Calculated properties

r²SCAN gives Ba12IrAg6 [R-3] an electric field gradient V_zz at Ag of 5.33 ×10²¹ V/m² and an asymmetry parameter η of the Ag EFG tensor of 0.62.
r²SCAN predicts that Ti2NbV2B6 [Cmmm] has an electric field gradient V_zz at Ti of 1.19 ×10²¹ V/m², an asymmetry parameter η of the Ti EFG tensor of 0.08, a magnitude of the Ti quadrupole coupling constant of 7.12 MHz, a highest zero-field quadrupole resonance frequency of the Ti nuclei of 1.52 MHz, an electric field gradient V_zz at Nb of 4.65 ×10²¹ V/m² and an asymmetry parameter η of the Nb EFG tensor of 0.07.
HSE06 + SOC predicts that AsBeGeP [No. 24] has an intrinsic a-axis conductivity per unit relaxation time (σ_a/τ) at T = 600 K of 1.2e-05 ×10¹⁸ per Ω m s, an intrinsic a-axis conductivity per unit relaxation time (σ_a/τ) at T = 900 K of 0.0020 ×10¹⁸ per Ω m s, a conductivity-to-relaxation-time ratio (undoped, b direction, 600 K) of 1.1e-05 ×10¹⁸ per Ω m s, a conductivity-to-relaxation-time ratio (undoped, b direction, 900 K) of 0.0019 ×10¹⁸ per Ω m s, a σ_cc/τ at zero doping and T = 600 K of 8.1e-06 ×10¹⁸ per Ω m s and a σ_cc/τ at zero doping and T = 900 K of 0.0014 ×10¹⁸ per Ω m s.
r²SCAN predicts that the (013) surface of Nb6Sn5 [No. 71] (Nb termination above Nb2Sn6) has a WF of 4.23 eV.
r²SCAN gives GeSc4Te3 [No. 65] a room-temperature resistivity of 35.0 micro-ohm cm.
r²SCAN gives B6Ir11Zn6 [No. 47] an ε_1 at 633 nm of 5.4 and an absorptive part ε_2 of the complex permittivity for 633 nm light of 19.
optPBE-vdW predicts that Nb2Pt [No. 129] has an average DOS within approximately ±0.2 eV of the Fermi level of 0.858 states/eV per atom.
r²SCAN + SOC gives Rh2Pt5 [C2/m] a magnetocrystalline anisotropy constant of 3.82 MJ/m³, a MCA energy of 1.2 meV per magnetic atom, an anisotropy field of 22 T, a magnetic hardness parameter κ of 5.10, a theoretical maximum energy product of 37 kJ/m³ and a spin magnetization of 0.43 T.